Task: estimate the r2SCAN+rVV10 with HSE06 band edges result for the P6_3/mmc boron nitride (0001)/P4_2/nmc zirconia(101) interface.
Answer: valence band offset of BN with respect to ZrO2 2.16 eV and conduction band offset of BN with respect to ZrO2 1.99 eV

Task: estimate the r2SCAN+rVV10 with HSE06 band edges result for the Fm-3m zirconia(111)/R3m indium monoselenide (0001) interface.
Answer: valence band offset of ZrO2 with respect to InSe -2.38 eV and conduction band offset of ZrO2 with respect to InSe 1.49 eV

Q: What does r2SCAN+rVV10 with HSE06 band edges give for the Fm-3m cesium tellurium chloride (100)/Fm-3m rubidium bromide (100) interface?
A: The valence band offset of Cs2TeCl6 with respect to RbBr is 0.32 eV and the conduction band offset of Cs2TeCl6 with respect to RbBr is -1.85 eV.

Task: estimate the r2SCAN+rVV10 with HSE06 band edges result for the I4_122 cadmium diarsenide (100)/P4/nmm AgLaOS(001) interface.
Answer: valence band offset of CdAs2 with respect to AgLaOS -0.00201 eV and conduction band offset of CdAs2 with respect to AgLaOS -1.49 eV

Q: What does r2SCAN+rVV10 with HSE06 band edges give for the R-3m MgAl2Se4(0001)/P6_3/mmc tungsten diselenide (0001) interface?
A: The valence band offset of MgAl2Se4 with respect to WSe2 is -0.253 eV and the conduction band offset of MgAl2Se4 with respect to WSe2 is 0.290 eV.

Q: What does r2SCAN+rVV10 give for I-42d CuAlS2(101) on I-42d CuGaS2(101), fit 3 (remark: this method missed its lab check)?
A: The valence band offset of CuAlS2 with respect to CuGaS2 is -0.21 eV and the conduction band offset of CuAlS2 with respect to CuGaS2 is 0.75 eV.

Q: What does r2SCAN+rVV10 with HSE06 band edges give for the P6_3/mmc magnesium boron nitride (10-10)/P4_2/nmc hafnium oxide (100) interface?
A: The valence band offset of Mg3BN3 with respect to HfO2 is 1.97 eV and the conduction band offset of Mg3BN3 with respect to HfO2 is -1.76 eV.

Task: estimate the r2SCAN+rVV10 with HSE06 band edges result for the R-3m Ba3As2O8(0001)/Cmcm BaPdS2(110) interface.
Answer: valence band offset of Ba3As2O8 with respect to BaPdS2 -2.90 eV and conduction band offset of Ba3As2O8 with respect to BaPdS2 2.17 eV

As measured, the interface of GaSb with InAs has a valence band offset of 0.51 eV (GaSb's edge is the higher, (100) face, derived from measured 0.150 eV band overlap, superlattice optical absorption).
Task: estimate the r2SCAN+rVV10 with HSE06 band edges result for the F-43m indium arsenide (100)/F-43m gallium antimonide (100) interface, coincidence cell 2.
Answer: valence band offset of InAs with respect to GaSb -0.57 eV

Task: estimate the r2SCAN+rVV10 with HSE06 band edges result for the Pnma lanthanum indate (100)/Fd-3m germanium(110) interface.
Answer: valence band offset of LaInO3 with respect to Ge -2.76 eV and conduction band offset of LaInO3 with respect to Ge 0.92 eV

Q: What does r2SCAN+rVV10 with HSE06 band edges give for the I4_1/amd Mg2NF(001)/Fd-3m germanium(100) interface?
A: The valence band offset of Mg2NF with respect to Ge is -2.65 eV and the conduction band offset of Mg2NF with respect to Ge is 0.347 eV.

Q: What does r2SCAN+rVV10 with HSE06 band edges give for the Amm2 barium titanate (010)/P-4m2 AlInP2(100) [zincblende (110)] interface?
A: The valence band offset of BaTiO3 with respect to AlInP2 is -3.40 eV and the conduction band offset of BaTiO3 with respect to AlInP2 is -2.07 eV.

Q: What does r2SCAN+rVV10 with HSE06 band edges give for Pbam Ca2SnO4(010) on P63/mmc BN(0001)?
A: The valence band offset of Ca2SnO4 with respect to BN is -1.01 eV and the conduction band offset of Ca2SnO4 with respect to BN is -2.05 eV.

Task: estimate the r2SCAN+rVV10 with HSE06 band edges result for the P2/c Lu2WO6(001)/Ia-3 gadolinium oxide (110) interface (remark: 4f levels left out).
Answer: valence band offset of Lu2WO6 with respect to Gd2O3 0.23 eV and conduction band offset of Lu2WO6 with respect to Gd2O3 -0.42 eV

Q: What does r2SCAN+rVV10 with HSE06 band edges give for P-3m1 MgO2H2(0001) on F-43m GaN(111)A?
A: The valence band offset of MgO2H2 with respect to GaN is -2.80 eV and the conduction band offset of MgO2H2 with respect to GaN is 0.743 eV.

Q: What does r2SCAN+rVV10 with HSE06 band edges give for P63cm GdInO3(10-10) on P42/mnm MgF2(110) (remark: 4f levels left out)?
A: The valence band offset of GdInO3 with respect to MgF2 is 3.21 eV and the conduction band offset of GdInO3 with respect to MgF2 is -2.88 eV.

Q: What does r2SCAN+rVV10 with dielectric-dependent hybrid r2SCAN band edges give for the F-43m gallium phosphide (100)/F-43m copper(I) chloride (100) interface, coincidence cell 2 (remark: not checked against measurements)?
A: The valence band offset of GaP with respect to CuCl is 0.12 eV and the conduction band offset of GaP with respect to CuCl is -0.62 eV.

Q: What does r2SCAN+rVV10 with HSE06 band edges give for the R-3m RbNdS2(10-14)/Pm-3m strontium titanate (100) interface (remark: 4f levels left out)?
A: The valence band offset of RbNdS2 with respect to SrTiO3 is 1.54 eV and the conduction band offset of RbNdS2 with respect to SrTiO3 is 1.28 eV.

Task: estimate the r2SCAN+rVV10 with HSE06 band edges result for the Fm-3m calcium sulfide (100)/Pnma antimony trisulfide (100) interface.
Answer: valence band offset of CaS with respect to Sb2S3 0.267 eV and conduction band offset of CaS with respect to Sb2S3 1.88 eV

Q: What does r2SCAN+rVV10 with HSE06 band edges give for I4/mmm Ba2ZrO4(001) on I-42m Ag2BaGeS4(001)?
A: The valence band offset of Ba2ZrO4 with respect to Ag2BaGeS4 is -1.15 eV and the conduction band offset of Ba2ZrO4 with respect to Ag2BaGeS4 is 1.83 eV.

Q: What does r2SCAN+rVV10 with HSE06 band edges give for the I4_1/a CaZnF4(001)/I-42m Zr3GeO8(001) interface?
A: The valence band offset of CaZnF4 with respect to Zr3GeO8 is -1.69 eV and the conduction band offset of CaZnF4 with respect to Zr3GeO8 is 0.42 eV.

Q: What does r2SCAN+rVV10 with HSE06 band edges give for the Fm-3m manganese(II) oxide (100)/F-43m boron phosphide (100) interface?
A: The valence band offset of MnO with respect to BP is -1.51 eV and the conduction band offset of MnO with respect to BP is -0.45 eV.

Q: What does r2SCAN+rVV10 with HSE06 band edges give for P-3m1 ZrS2(0001) on R-3 BaSnF6(11-20)?
A: The valence band offset of ZrS2 with respect to BaSnF6 is 4.13 eV and the conduction band offset of ZrS2 with respect to BaSnF6 is -1.95 eV.

Task: estimate the r2SCAN+rVV10 with HSE06 band edges result for the Fm-3m barium selenide (100)/P-4m2 Ga2AsP(100) [zincblende (110)] interface.
Answer: valence band offset of BaSe with respect to Ga2AsP -0.858 eV and conduction band offset of BaSe with respect to Ga2AsP 0.0494 eV

Task: estimate the r2SCAN+rVV10 with HSE06 band edges result for I222 Ag2BaSnSe4(010) on Cmc21 Ag5SbS4(110).
Answer: valence band offset of Ag2BaSnSe4 with respect to Ag5SbS4 0.94 eV and conduction band offset of Ag2BaSnSe4 with respect to Ag5SbS4 0.33 eV

Q: What does r2SCAN+rVV10 with HSE06 band edges give for the I-42d magnesium germanium arsenide (110)/P4mm barium titanate (110) interface?
A: The valence band offset of MgGeAs2 with respect to BaTiO3 is 3.27 eV and the conduction band offset of MgGeAs2 with respect to BaTiO3 is 1.50 eV.

Q: What does r2SCAN+rVV10 give for the I-42d magnesium silicon arsenide (001)/I-42d cadmium germanium arsenide (100) interface, coincidence cell 3 (remark: not checked against measurements)?
A: The valence band offset of MgSiAs2 with respect to CdGeAs2 is -0.35 eV and the conduction band offset of MgSiAs2 with respect to CdGeAs2 is 0.97 eV.

Q: What does r2SCAN+rVV10 with HSE06 band edges give for F-43m HoNiSb(110) on I-42d CuInS2(110) (remark: 4f levels left out)?
A: The valence band offset of HoNiSb with respect to CuInS2 is 0.73 eV and the conduction band offset of HoNiSb with respect to CuInS2 is -0.04 eV.

Task: estimate the r2SCAN+rVV10 with HSE06 band edges result for the R-3m LaCuO2(01-12)/Pmn2_1 copper cadmium germanium sulfide (010) interface.
Answer: valence band offset of LaCuO2 with respect to Cu2CdGeS4 -0.74 eV and conduction band offset of LaCuO2 with respect to Cu2CdGeS4 1.38 eV

Q: What does r2SCAN+rVV10 with HSE06 band edges give for the R-3m cesium oxide (10-14)/Pnma calcium scandate (100) interface?
A: The valence band offset of Cs2O with respect to CaSc2O4 is 1.29 eV and the conduction band offset of Cs2O with respect to CaSc2O4 is -1.64 eV.

Task: estimate the r2SCAN+rVV10 with HSE06 band edges result for Pm-3m BaZrO3(110) on I-42d ZnSnAs2(101), fit 3.
Answer: valence band offset of BaZrO3 with respect to ZnSnAs2 -2.79 eV and conduction band offset of BaZrO3 with respect to ZnSnAs2 1.24 eV

Task: estimate the r2SCAN+rVV10 with HSE06 band edges result for the Fm-3m rubidium hydride (100)/Pna2_1 cadmium diphosphide (100) interface.
Answer: valence band offset of RbH with respect to CdP2 -1.16 eV and conduction band offset of RbH with respect to CdP2 0.62 eV